Simulation summary

r2SCAN+U run on tetragonal Ti4O5 in I4/m finished: bulk modulus = 180 GPa
r2SCAN+rVV10 run on orthorhombic ZrSi in Cmmm (remark: doubtful: it includes the strain energy of another functional's geometry) finished: formation energy = -0.59 eV/atom; vs experimental value: ZrSi (phase not stated): formation enthalpy = -147.8 kJ/mol, or -0.7659 eV/atom